PtAl7 [C2/m]
functional: r2SCAN
unit cell volume: 245.7 Å³
number of formula units Z: 2
volume per atom: 15.36 Å³